Simulation summary

Formula & Space group & System & Method & Result & measured \\
\hline
CoO4PdZn & Imma & - & r²SCAN+U & molar heat capacity at constant volume at 50 K 16.1 J/(mol K); molar heat capacity at constant volume at 100 K 50.4 J/(mol K); molar heat capacity at constant volume at 200 K 104.3 J/(mol K); molar heat capacity at constant volume at 298 K 133.7 J/(mol K); molar heat capacity at constant volume at 600 K 162.4 J/(mol K); molar heat capacity at constant volume at 1000 K 170.1 J/(mol K) & - \\
AuC2SV4 & P-6m2 & - & PBEsol+DMFT & electronic specific-heat coefficient γ 16.880 mJ/(mol K²) & - \\
BiCu2Te2 & P6_3/mmc & - & r²SCAN+rVV10 & convex hull distance ΔE_hull 96 meV atom⁻¹; E_coh per atom 3.22 eV atom⁻¹; DOS at the Fermi level 0.32 per eV per atom; band-structure Sommerfeld coefficient γ_band 3.80 mJ/(mol K²); crystal density 8.24 g/cc; DFT+SOC formation energy -0.026 eV atom⁻¹ & - \\
Al2SiTe & I-42d & - & r²SCAN, harmonic, at constant volume & C_V(298 K) from r2SCAN harmonic phonons 88.0 J/(mol K) & - \\
IrN2Rb2 & P-3m1 & - & r²SCAN+rVV10 & convex hull distance ΔE_hull 95 meV atom⁻¹; E_coh per atom 3.87 eV atom⁻¹; DOS at the Fermi level 0.18 per eV per atom; band-structure Sommerfeld coefficient γ_band 2.15 mJ/(mol K²); crystal density 5.36 g/cc; DFT+SOC formation energy -0.081 eV atom⁻¹ & - \\
Al2Co3Ge & Cmmm & - & PBEsol+DMFT & electronic specific-heat coefficient γ 29.676 mJ/(mol K²) & - \\
Pd3Cu2Au4 & C2/m & - & r2SCAN & convex hull distance ΔE_hull 25 meV atom⁻¹; E_coh per atom 3.86 eV atom⁻¹; DOS at the Fermi level 0.32 per eV per atom; band-structure Sommerfeld coefficient γ_band 6.75 mJ/(mol K²); crystal density 14.8 g/cc; DFT+SOC formation energy -0.113 eV atom⁻¹ & - \\
Ti4Pd5Al & Pmmm & - & r2SCAN & convex hull distance ΔE_hull 43 meV atom⁻¹; E_coh per atom 4.88 eV atom⁻¹; DOS at the Fermi level 0.67 per eV per atom; band-structure Sommerfeld coefficient γ_band 15.8 mJ/(mol K²); crystal density 8.17 g/cc & - \\
Ga2Ni2Sr & P4/nmm & - & r2SCAN & convex hull distance ΔE_hull 62 meV atom⁻¹; E_coh per atom 3.74 eV atom⁻¹; DOS at the Fermi level 0.60 per eV per atom; band-structure Sommerfeld coefficient γ_band 7.05 mJ/(mol K²); crystal density 6.50 g/cc & - \\
HfO2 & P42/nmc & - & r²SCAN, harmonic & upper bound over lower bound of the lowest forbidden phonon frequency range (DFT-r2SCAN, 1 if there is none) 1; zero-point energy E_ZP from r2SCAN phonons 66.6 meV atom⁻¹; vibrational contribution to the entropy at 298 K using the r²SCAN functional 62.7 J/(mol K) & HfO2 (hafnia): standard entropy 14.18 cal/(mol K) (298.15 K) \\
B4Co2Mn & Immm & - & r²SCAN, quasi-harmonic to first order, at constant pressure, with the electrons' part, if any & heat capacity at constant pressure at room temperature (r2SCAN) 123.9 J/(mol K) & - \\
WRu3Ga2 & P4/mmm & - & PBEsol+DMFT & electronic specific-heat coefficient γ 10.374 mJ/(mol K²) & - \\
CaPPd & Amm2 & - & PBEsol+DMFT & electronic specific-heat coefficient γ 3.129 mJ/(mol K²) & - \\
ZnIn2Te4 & I-4 & - & r²SCAN, harmonic, at constant volume & C_V(298 K) from r2SCAN harmonic phonons 169.4 J/(mol K) & - \\
wurtzite AlAs & - & - & r2SCAN & entropy (298.15 K) 53.32 J/(mol K) & AlAs (cubic, F-43m): standard entropy 60.2 J/(mol K) (298 K) \\
Cu2PrSi2 & I4/mmm & - & r2SCAN & molar heat capacity at constant volume at 50 K 29.0 J/(mol K); molar heat capacity at constant volume at 100 K 68.5 J/(mol K); molar heat capacity at constant volume at 200 K 103.0 J/(mol K); molar heat capacity at constant volume at 298 K 113.5 J/(mol K); molar heat capacity at constant volume at 600 K 122.0 J/(mol K); molar heat capacity at constant volume at 1000 K 123.5 J/(mol K) & - \\
Rh2AuGe & P4/mmm & - & r2SCAN & convex hull distance ΔE_hull 96 meV atom⁻¹; E_coh per atom 4.80 eV atom⁻¹; DOS at the Fermi level 0.52 per eV per atom; band-structure Sommerfeld coefficient γ_band 4.88 mJ/(mol K²); crystal density 13.35 g/cc; DFT+SOC formation energy -0.255 eV atom⁻¹ & - \\
As7Pd12Y2 & P-3 & - & r2SCAN & convex hull distance ΔE_hull 10 meV atom⁻¹; E_coh per atom 4.33 eV atom⁻¹; DOS at the Fermi level 0.49 per eV per atom; band-structure Sommerfeld coefficient γ_band 24.4 mJ/(mol K²); crystal density 9.28 g/cc & - \\
Sr6CoRu2O12 & C2/m & - & r²SCAN+U & molar heat capacity at constant volume at 50 K 86 J/(mol K); molar heat capacity at constant volume at 100 K 216 J/(mol K); molar heat capacity at constant volume at 200 K 365 J/(mol K); molar heat capacity at constant volume at 298 K 433 J/(mol K); molar heat capacity at constant volume at 600 K 496 J/(mol K); molar heat capacity at constant volume at 1000 K 512 J/(mol K) & - \\
Pt6Y5 & Cmmm & - & r2SCAN & convex hull distance ΔE_hull 48 meV atom⁻¹; E_coh per atom 6.24 eV atom⁻¹; DOS at the Fermi level 0.57 per eV per atom; band-structure Sommerfeld coefficient γ_band 14.9 mJ/(mol K²); crystal density 11.13 g/cc; DFT+SOC formation energy -1.232 eV atom⁻¹ & - \\
FeNiTe8Y10 & P4/m & - & PBEsol+DMFT & electronic specific-heat coefficient γ 44.38 mJ/(mol K²) & - \\
AmIO & P4/nmm & - & r²SCAN+rVV10 & convex hull distance ΔE_hull 0.0 meV atom⁻¹; E_coh per atom 4.90 eV atom⁻¹; DOS at the Fermi level 0.30 per eV per atom; band-structure Sommerfeld coefficient γ_band 2.13 mJ/(mol K²); crystal density 8.66 g/cc; DFT+SOC formation energy -2.637 eV atom⁻¹ & - \\
H2KTe & Cmcm & - & r2SCAN & convex hull distance ΔE_hull 81 meV atom⁻¹; E_coh per atom 2.38 eV atom⁻¹; DOS at the Fermi level 0.07 per eV per atom; band-structure Sommerfeld coefficient γ_band 0.64 mJ/(mol K²); crystal density 2.97 g/cc; DFT+SOC formation energy -0.426 eV atom⁻¹ & - \\
Al7Ba2Mg12 & P-3 & - & r2SCAN & convex hull distance ΔE_hull 99 meV atom⁻¹; E_coh per atom 2.39 eV atom⁻¹; DOS at the Fermi level 0.46 per eV per atom; band-structure Sommerfeld coefficient γ_band 22.9 mJ/(mol K²); crystal density 2.41 g/cc & - \\
HfNiTi & Cmcm & - & r2SCAN & convex hull distance ΔE_hull 81 meV atom⁻¹; E_coh per atom 5.49 eV atom⁻¹; DOS at the Fermi level 0.73 per eV per atom; band-structure Sommerfeld coefficient γ_band 5.16 mJ/(mol K²); crystal density 9.76 g/cc; DFT+SOC formation energy -0.259 eV atom⁻¹ & - \\
V6CN5 & Amm2 & on the lattice of Ta6CN5 & PBEsol+DMFT & electronic specific-heat coefficient γ 9.95 mJ/(mol K²) & - \\
AuC2GeNb4 & P-6m2 & - & r2SCAN & convex hull distance ΔE_hull 55 meV atom⁻¹; E_coh per atom 6.55 eV atom⁻¹; DOS at the Fermi level 0.62 per eV per atom; band-structure Sommerfeld coefficient γ_band 11.68 mJ/(mol K²); crystal density 9.39 g/cc; DFT+SOC formation energy -0.530 eV atom⁻¹ & - \\
Hf2Ni & C2/m & - & r2SCAN & convex hull distance ΔE_hull 28 meV atom⁻¹; E_coh per atom 6.10 eV atom⁻¹; DOS at the Fermi level 0.86 per eV per atom; band-structure Sommerfeld coefficient γ_band 6.09 mJ/(mol K²); crystal density 12.68 g/cc; DFT+SOC formation energy -0.311 eV atom⁻¹ & - \\
Fe8HfTa3 & R3m & - & r2SCAN & convex hull distance ΔE_hull 10 meV atom⁻¹; E_coh per atom 5.75 eV atom⁻¹; DOS at the Fermi level 0.86 per eV per atom; band-structure Sommerfeld coefficient γ_band 24.4 mJ/(mol K²); crystal density 11.83 g/cc; DFT+SOC formation energy -0.121 eV atom⁻¹ & - \\
Co2Si & Fm-3m & +1% biaxial strain in the (001) plane & PBEsol+DMFT & electronic specific-heat coefficient γ 17.979 mJ/(mol K²) & - \\
Al2Ca2Ga & C2/m & - & r2SCAN & convex hull distance ΔE_hull 47 meV atom⁻¹; E_coh per atom 3.22 eV atom⁻¹; DOS at the Fermi level 0.36 per eV per atom; band-structure Sommerfeld coefficient γ_band 4.30 mJ/(mol K²); crystal density 2.81 g/cc & - \\
O6PdSr4 & R-3c & - & r2SCAN & S_vib at 50 K 18 J/(mol K); S_vib at 100 K 69 J/(mol K); S_vib at 200 K 175 J/(mol K); S_vib at 298 K 261 J/(mol K); S_vib at 600 K 434 J/(mol K); S_vib at 1000 K 571 J/(mol K) & - \\